DFT results

crystal, space group, case, theory, result
Mn8Co10NiPd, I4/mmm, +2.4% biaxial strain in the (001) plane, PBEsol, magnetic moment per atom 1.7 Bohr magnetons per atom
"Ta5Si3/Si(111) interface, with Ba segregation", -, -, r2SCAN, interfacial energy 1.29 J m⁻²
HgCdO2, R-3m, -, r2SCAN, static dielectric constant ε_0 8
Eu3(BO3)2, "C2/c, #15", -, r2SCAN, "Pugh ratio (K/G) 2.51; speed of sound (longitudinal) 4.54 km s⁻¹; S-wave velocity V_S 2.32 km s⁻¹; average sound velocity 2.60 km s⁻¹; θ_D 325 K; κ_L,min 0.90 W/mK"